Within DFT (PBE), ZrGa2-type TiAl2 is found to have a net moment of 0.00 μB/formula unit. Within r2SCAN+rVV10, HgCd3TeS3 (space group Cm) is found to have a magnetic moment of 0.00 μB/formula unit. Within DFT (r2SCAN), Fr4Sn2S5 (space group Cmc21, orthorhombic) is found to have a total spin moment per formula unit of 0.00 μB. Cu8Ga7IrO16 (space group P1, triclinic) was studied in DFT (r2SCAN) (remark: the magnetic order is undecided), where its total spin moment equals 2.00 μB per formula unit. TiTeF8 (space group P21/m, monoclinic) was studied in r2SCAN+rVV10, where its net moment per formula unit equals 0.00 μB. Within PBEsol+SOC, Tb2O2Te (terbium oxytelluride) (space group I4/mmm, tetragonal) (remark: other calculations of this phase find no net moment) is found to have a net moment of 11.87 μB per formula unit. Within DFT (r2SCAN), RaAcPt2 (space group I41/amd, tetragonal) is found to have a magnetic moment of 0.00 μB per formula unit. Pb2Bi (space group P-3m1, trigonal) was studied in DFT (r2SCAN), where its magnetic moment equals 0.00 μB/formula unit. Within DFT (r2SCAN), BiRuO3F (space group Cc, monoclinic) is found to have a magnetic moment of 0.00 μB/formula unit. Within DFT (r2SCAN), Al54Nb13W14O81 (space group P321, trigonal) is found to have a magnetic moment of 0.00 μB/formula unit. Within r2SCAN+rVV10, CdV2O5Cl2 (space group P21/m, monoclinic) is found to have a magnetic moment per formula unit of 0.00 μB. Ba9Mn7O20 (space group C2/c, monoclinic) was studied in DFT (r2SCAN), where its total magnetic moment equals 0.00 μB/formula unit. NaInCl4 (space group P2/c) was studied in r2SCAN+rVV10, where its magnetic moment equals 0.00 μB per formula unit. TlCu3S2 (space group P-3m1, trigonal) was studied in hybrid DFT (HSE06), where its net magnetic moment per formula unit equals 0.00 μB. Within DFT (r2SCAN), Nb2ZnC (space group P63/mmc, hexagonal) is found to have a magnetic moment of 0.00 μB per formula unit. Within vdW-DF3-opt2, Ce7Ni3 (space group P63mc, hexagonal) is found to have a net moment of 0.00 μB per formula unit. Within DFT (PBE), RbCr2O4 (space group C2/m) is found to have a total magnetic moment per formula unit of 5.00 μB. RbMnAlF6 (space group Imma) was studied in DFT (r2SCAN), where its total spin moment equals 0.00 μB per formula unit. Within DFT (r2SCAN), pyrochlore Lu2Rh2O7 is found to have a net magnetic moment of 2.00 μB/formula unit. Within DFT (r2SCAN), Ag2Co2AlGaO6 (space group Pmm2) (remark: not the ground state) is found to have a total magnetic moment of 6.04 μB/formula unit. Ni2(SeO3)Cl2 (space group Pnma, orthorhombic) was studied in r2SCAN+U, where its total spin moment per formula unit equals 0.00 μB. Within r2SCAN+rVV10, OsCl3F (space group Pmma, orthorhombic) is found to have a total spin moment of 0.00 μB/formula unit. tetragonal pentavanadium trisilicide was studied in B3LYP, where its net magnetic moment equals 0.00 μB/formula unit. Within DFT (r2SCAN), K2Fe2Si2O7(O2) (space group P-1, triclinic) is found to have a total magnetic moment of 0.00 μB per formula unit. Within r2SCAN+rVV10, BaNd2CuO5 (space group P4/mbm, tetragonal) (remark: 4f moments left out) is found to have a total spin moment per formula unit of 1.00 μB. Within DFT (PBE), BaCuCoAs2 (space group I-4m2, tetragonal) (remark: another spin order may be lower) is found to have a total magnetic moment per formula unit of 0.89 μB. Within hybrid DFT (HSE06), Ba4CrCuF12 (space group C2/m) (remark: another spin order may be lower) is found to have a total spin moment of 3.00 μB/formula unit. Gd3MgO (space group Pm-3m) was studied in DFT (r2SCAN), where its net moment equals 0.00 μB/formula unit. Within DFT (r2SCAN), Eu2Rh2Al8SiGe3 (space group I4mm) (remark: another spin order may be lower) is found to have a net moment of 13.76 μB per formula unit. Ca(N3)2 (calcium azide) (space group Fd-3m, cubic) was studied in DFT (r2SCAN), where its total spin moment per formula unit equals 0.00 μB. Within rev-vdW-DF2, SbI2F (space group Imm2, orthorhombic) is found to have a total spin moment of 0.00 μB/formula unit. double perovskite lanthanum nickel manganite (space group P21/c, monoclinic) was studied in r2SCAN+U, where its net moment equals 5.0 μB/formula unit.